Computed values

| crystal | symmetry | functional | result |
|---|---|---|---|
| rhombohedral Al4C2Ge | R3m, #160 | rev-vdW-DF2 | unit cell volume (hexagonal axes, Z = 3) 305.1 Å³; volume per atom 14.53 Å³ |
| PbS | P63mc | LDA | cell volume (Z = 2) 101.5 Å³; volume per atom 25.39 Å³ |
| hexagonal HfPt2Zn3 | P6/mmm, #191 | r²SCAN | volume of the conventional unit cell 95.10 Å³; number of atoms in the cell 6 |
| Ba2PdGe3 | Fmmm | r²SCAN | volume of the unit cell (Z = 8) 1305 Å³; volume per atom 27.19 Å³ |
| orthorhombic BaHfTi2O7 | Imma, #74 | LDA | volume of the unit cell (44 atoms) 519.1 Å³ |
| Ag7Pb3 | C2/m | PBEsol | unit cell volume (Z = 2) 399.8 Å³ |
| trigonal MoCr3Al2C2 | P3m1, #156 | r²SCAN | volume of the conventional unit cell (Z = 1) 92.04 Å³ |
| VRh4Ga3 | P4/mmm | r²SCAN | volume of the conventional unit cell (Z = 1) 109.2 Å³ |
| hexagonal BaPdP | P6_3/mmc, #194 | r²SCAN | unit cell volume 146.3 Å³; number of formula units Z 2 |
| epsilon-TiH2 | I4/mmm | PBEsol | unit-cell volume 41.75 Å³; number of formula units Z 2 |
| Na2MgSiS4 | Pmn21 | PBEsol | cell volume 377.1 Å³; number of formula units Z 2 |
| 6H-barium ruthenate | - | r²SCAN | conventional cell volume 396.9 Å³; number of atoms in the cell 30; volume per atom 13.23 Å³ |
| trigonal LaZnSb | P3m1, #156 | r2SCAN+rVV10 | cell volume (Z = 1) 78.54 Å³ |
| cubic AuInSn | F-43m, #216 | r²SCAN | volume of the conventional unit cell 292.7 Å³; number of atoms in the cell 12 |
| orthorhombic MnSnAs2 | Pna2_1, #33 | PBEsol | unit cell volume 401.0 Å³; number of formula units Z 4 |
| hexagonal TaSiC2 | P-6m2, #187 | PET-OMat-S (machine-learned potential) | unit-cell volume 48.19 Å³; number of atoms in the cell 4; volume per atom 12.05 Å³ |